According to r2SCAN+rVV10, AuTeI [P21/c] has an electron mass within layers of 0.57 m_e, an electron density of states mass of 2.3 m_e, an effective density of conduction states at 300 K of 8.8e+19 per cm³, a distance to the next conduction band of 0.01 eV, a hole mass of 1.5 m_e and a hole mass within layers of 1.4 m_e.